Computed values

Formula, Symmetry, Functional, Result
Pd₂HfSb, #194, DFT-r2SCAN, imaginary part of the interband dielectric function at 0.5 eV 13; imaginary part of the interband dielectric function at 0.75 eV 21; imaginary part of the interband dielectric function at 1 eV 28; imaginary part of the interband dielectric function at 1.25 eV 17; imaginary part of the interband dielectric function at 1.5 eV 14; imaginary part of the interband dielectric function at 2 eV 19
La₅AlTe₄, #87, DFT-HSE06, calculated energy gap including spin-orbit interaction 0.00 eV
CaTi₂O₄, #63, r²SCAN+U, bulk modulus K 176 GPa
CaAu₄Si₂, #65, DFT-r2SCAN, "ħω_p (intraband, unscreened) 6.16 eV; smallest eigenvalue of the unscreened plasma frequency tensor 5.78 eV; lowest plasmon frequency 13.18 eV; plasmonic figure of merit −ε′/ε″ at 633 nm 0.32; percentage of solar radiation absorbed by an opaque slab 37 %; daylight transmittance of a 10 nm film 34 %"